1. Ag₂HgGeTe₂S₂ (C2), mobile holes (h⁺): r²SCAN with spin–orbit coupling (remark: The undoped crystal's own electrons and holes change the coefficient by 10 μV/K or more up to 10¹⁹ per cm³ at 600 K and up to 10²⁰ at 900 K, and the second set's often at heavier doping and lower temperature too. Those values, of which some even have their sign reversed, hang on the gap, and on giving electrons and holes the same relaxation time. r2SCAN usually makes a gap too narrow. HSE06 gives these bands a gap of 0.75 eV) maximum power factor divided by relaxation time at 300 K 17 ×10¹⁰ W/(m K² s), maximum power factor divided by relaxation time at 600 K 38 ×10¹⁰ W/(m K² s), maximum power factor divided by relaxation time at 900 K 52 ×10¹⁰ W/(m K² s)
2. ordered Sr₀.₂₅Ca₀.₇₅Cu (P3m1), +2% uniaxial deformation along [11̄00], cell otherwise fixed: PET-OMAD-S (machine-learned potential) E_strain 2.038 meV/atom, uniaxial stress (tension positive) 1.206 GPa
3. VMoRu₂ (P4/mmm): DFT-r2SCAN electric field gradient V_zz at V 1.64 ×10²¹ V/m², EFG asymmetry parameter η at the V site 0.00, V quadrupolar coupling magnitude 2.07 MHz, highest zero-field quadrupole resonance frequency of the V nuclei 0.443 MHz, electric field gradient V_zz at Mo 1.11 ×10²¹ V/m², EFG asymmetry parameter η at the Mo site 0.00
4. zincblende indium(III) nitride, -1.6% (001) biaxial strain: vdW-DF2 lowest optical phonon frequency at Γ (imaginary shown as negative) 411.2 cm⁻¹
5. SrAg₂AuBr₈ (P2/m): r²SCAN+rVV10 cell volume per atom 31 Å^3/atom
6. Mn₂CoB₂ (Cmmm), (131) slab: DFT-r2SCAN γ_surf 2.7 J/m^2
7. Li₂W₂O₇ (lithium ditungstate) (P1̄), interstitial lithium, at the allowed chemical potentials that minimize its formation energy: r²SCAN with HSE06 band edges ΔH_f (E_F = E_VBM + E_g/2) -0.42 eV
8. K3SbSeS3 (R3c): r²SCAN+rVV10 E above hull 0.0 meV/atom, cohesive energy 3.25 eV/atom, D_calc 2.95 g/cm3, E_form (SOC) -1.063 eV/atom